wurtzite aluminium nitride [P63mc] / r2SCAN+rVV10 / unit cell volume: 41.48 Å³ / number of atoms in the cell: 4